Calculated properties

ordered Mg₀.₇₅Hg₀.₂₅Te(110) surface [No. 121]
functional: r2SCAN+rVV10
E_surf: 0.41 J/m^2

La₂PtAl₆Si₄(101̄1) surface [No. 166], top layer La, then Al
functional: DFT-r2SCAN
E_surf: 1.22 J/m^2

ordered PbZr₀.₅Ti₀.₅O₃(110) surface [No. 99]
functional: DFT-r2SCAN
E_surf: 0.94 J/m^2

TeSe₂(100) surface [No. 5]
functional: r2SCAN+rVV10
E_surf: 0.20 J/m^2

Ta₃₅MoN₁₈(111̄) surface [No. 8]
functional: DFT-r2SCAN
E_surf: 2.96 J/m^2

Al₃W₈N₁₆(0001) surface [No. 166]
functional: DFT-r2SCAN
E_surf: 1.02 J/m^2

V₇Tc₇Ni₃Al₄B₁₄(115) surface [No. 38], treated as non-magnetic
functional: DFT-r2SCAN
E_surf: 2.46 J/m^2

ZrMn2 [P63/mmc], (11-20) surface
functional: DFT-r2SCAN
E_surf: 1.98 J/m^2

ZnGe₂Se(011̄8) surface [No. 160]
functional: r2SCAN+rVV10
remark: may be polar
E_surf: 0.86 J/m^2

BaPb2(CO3)2F2 [R-3m], (0001) surface, ending in Pb over CO3
functional: r2SCAN+rVV10
E_surf: 0.25 J/m^2

YZn₅(101̄1) surface [No. 191], top layer half a layer of Zn, then Zn and YZn₂
functional: DFT-r2SCAN
E_surf: 1.37 J/m^2

KLi₂(OH)₃(001) surface [No. 11], top layer H, then O
functional: r2SCAN+rVV10
E_surf: 0.31 J/m^2